DFT results

Calculations on Pd(001) on YF3(001) (β-YF3 structure) with r2SCAN+rVV10 (remark: this method failed a lab check: a work of adhesion's change between two substrates) yield a work of separation (WoS) of 0.78 J/m², an adhesion energy W_ad (capped at twice the metal's surface energy) of 0.78 J/m² and a contact angle θ of 129 degrees.
With r2SCAN meta-GGA, we obtain for Y4MgRu2Ag (space group R-3m) an average interband ε₂ between 800 and 2500 nm of 27.
With r2SCAN meta-GGA, we obtain for Y3Cu2B2N3 (space group I4/mmm) a ħω_p (intraband, unscreened) of 4.63 eV, a lowest of the three principal unscreened plasma energies of 2.33 eV, a first (lowest) plasmon energy of 14.14 eV, an absorptance averaged over the solar spectrum in the opaque limit of 50 %, a daylight transmittance of a 10 nm film of 68 % and a width of the hyperbolic frequency range of 0.55 eV.
With r2SCAN meta-GGA, we obtain for MnAs2O6 (space group P-31m) a G of 75 GPa and a Young's modulus E of 194 GPa.
With r2SCAN meta-GGA, we obtain for Ba2VO3(PO4) (space group Cm) a ΔE_f of -2.96 eV per atom.
Calculations on Ca0.5Pb0.5ZrO3/Ba0.5Sr0.5Zr0.75Hf0.25O3 on Ba0.5Sr0.5Zr0.75Hf0.25O3(001) with a dielectric-dependent hybrid + spin-orbit coupling yield a valence band lineup (Ca0.5Pb0.5ZrO3 measured from Ba0.5Sr0.5Zr0.75Hf0.25O3) of 1.296 eV, a calculated band gap of Ca0.5Pb0.5ZrO3 of 4.355 eV and a calculated band gap of Ba0.5Sr0.5Zr0.75Hf0.25O3 of 5.609 eV.
Calculations on MgTe (space group R-3m) (at a temperature of 300 K) with r2SCAN+rVV10 yield a wavenumber below which vibrational modes carry 50% of the heat current of 33 1/cm and a wavenumber below which vibrational modes carry 90% of the heat current of 73 1/cm.
Calculations on the (10-10) surface plane of Mg2Ag3In (space group P-3m1) (8.1 Å thick layer) with HSE06 hybrid DFT (remark: doubtful) yield a work function of 3.76 eV.
Calculations on Sn2O3 (space group C2/m) with r2SCAN + spin-orbit coupling yield an intrinsic σ/τ along the most conductive axis at 900 K of 0.0012 ×10¹⁸ per Ω m s, a σ/τ (no doping, second principal direction, T = 900 K) of 0.00087 ×10¹⁸ per Ω m s and an undoped σ/τ along the least conducting axis at 900 K of 0.00077 ×10¹⁸ per Ω m s.
With r2SCAN meta-GGA, we obtain for Zn3(PO4)2 (space group P-1) a calculated E_gap of 3.92 eV.
With r2SCAN meta-GGA, we obtain for the (100) surface plane of V6GeSi (space group Pm-3) a surface energy of 2.36 J/m².
Calculations on F_Te in marcasite-type OsTe2 with r2SCAN with HSE06 band edges (remark: further charges may be stable) yield a zero-phonon line for hole capture in charge state -1 of 0.57 eV, a lattice reorganization energy λ (h⁺ capture, initial q = -1) of 0.25 eV, an average phonon energy for hole capture in charge state -1 of 19 meV, a lower bound on the electron–phonon coupling strength (Huang–Rhys S) for hole capture at defect charge -1 of 13.1, a classical hole capture barrier (q = -1) of 0.10 eV and a PL peak position for radiative hole capture by the -1 charge state of 0.32 eV.